| compound | symmetry | theory | result |
|---|---|---|---|
| ordered Cs0.5K0.5CdSb | P-3m1 | DFT (PBEsol) | unit cell volume (6 atoms) 217.8 Å³; volume per atom 36.30 Å³ |
| Ni1 Pt2 Zn1 | Cmmm | vdW-DF2 | unit cell volume 122.6 Å³; number of atoms in the cell 8 |
| ordered GaSe0.5S0.5 | P6_3mc | r2SCAN+D3(BJ) | unit cell volume (8 atoms) 183.8 Å³; volume per atom 22.97 Å³ |
| NbRh | Pmma | SOGGA | unit cell volume 182.2 Å³; number of atoms in the cell 12 |
| CaAg6Si2 | P4/mmm | hybrid DFT (HSE06) | unit cell volume 167.9 Å³; number of formula units Z 1; volume per atom 18.66 Å³ |
| As1 O5 Ta1 | P4/n | DFT (r2SCAN) | unit cell volume 173.4 Å³; number of atoms in the cell 14; volume per atom 12.39 Å³ |
| Ge2 In2 S5 | P-3m1 | DFT (LDA) | unit cell volume 181.8 Å³; number of formula units Z 1 |
| Au1 Ba1 Gd1 Si3 | Fddd | PBE+U | unit cell volume (Z = 16) 2224 Å³ |
| Al1 N3 Sc2 | P-3m1 | SevenNet-0 (machine-learned potential) | unit cell volume 62.79 Å³; number of formula units Z 1 |
| Ge4 Li3 Mn4 Ni4 | P-43m | DFT (r2SCAN) | unit cell volume 191.0 Å³; number of formula units Z 1 |
| tetradymite-type Bi2Te2Se | - | HSE06+D3(BJ) | unit cell volume (hexagonal axes) 458.4 Å³; number of formula units Z 3 |
| Ni1 Pd1 Sc2 | Fm-3m | PET-OMAD-S (machine-learned potential) | unit cell volume 262.4 Å³; number of formula units Z 4 |
| Cs2LiIrCl6 | Fm-3m | hybrid DFT (HSE06) | unit cell volume (Z = 4) 1054 Å³ |
| Ge1 P1 Pd5 | P4/mmm | DFT (r2SCAN) | unit cell volume (Z = 1) 104.5 Å³; volume per atom 14.93 Å³ |
| Ag6 Au1 Cu1 La8 | I4/mmm | DFT (PBEsol) | unit cell volume 830.2 Å³; number of formula units Z 2 |
| HfSc3N4 | Pm-3m | PET-MAD-S 1.6 (machine-learned potential) | unit cell volume 90.59 Å³; number of atoms in the cell 8; volume per atom 11.32 Å³ |
| C4 O2 S4 | P2_1/c | r2SCAN+D3(BJ) | unit cell volume 333.5 Å³; number of atoms in the cell 20 |
| double perovskite Sr2NiWO6 | I4/m | PBE+U | unit cell volume 255.6 Å³; number of atoms in the cell 20 |
| Au3P3H4 | C2/c | DFT (r2SCAN) | unit cell volume 892.4 Å³; number of formula units Z 4 |
| SrMgAgZn | R3m | hybrid DFT (HSE06) | unit cell volume (hexagonal axes, Z = 3) 321.3 Å³ |
| zinc-blende AlP | - | SCAN | unit cell volume 163.5 Å³; number of atoms in the cell 8 |
| ordered In0.5Al0.5S | I-42d | hybrid DFT (HSE06) | unit cell volume (16 atoms) 400.5 Å³ |
| Mg3 P2 | P-3m1 | SevenNet-0 (machine-learned potential) | unit cell volume (Z = 1) 98.22 Å³ |
| Be2 Ca1 Pt2 | I4/mmm | DFT (r2SCAN) | unit cell volume 155.7 Å³; number of formula units Z 2; volume per atom 15.57 Å³ |
| Y6AlSnC2 | Fm-3m | MACE-MPA-0 (machine-learned potential) | unit cell volume (Z = 4) 929.1 Å³ |
| Al3 Ru4 Ti1 | P4/mmm | SCAN | unit cell volume (Z = 1) 107.1 Å³ |
| ordered PbZr0.5Ti0.5O3 | I4/m | DFT (LDA) | unit cell volume (20 atoms) 252.4 Å³ |
| α-Ti3Au | - | DFT (r2SCAN) | unit cell volume (4 atoms) 66.61 Å³ |
| Be1 Gd2 O5 Sr1 | Pna2_1 | DFT (r2SCAN) | unit cell volume (36 atoms) 434.9 Å³ |
| In6 Si1 Sr2 | P-3m1 | DFT (LDA) | unit cell volume (Z = 1) 228.6 Å³; volume per atom 25.40 Å³ |
| O6 Pb1 Ti1 Y2 | R32 | DFT (PBEsol) | unit cell volume (hexagonal axes, 30 atoms) 435.9 Å³ |
| beta-Ga2Se3 | - | r2SCANh | unit cell volume (20 atoms) 501.8 Å³; volume per atom 25.09 Å³ |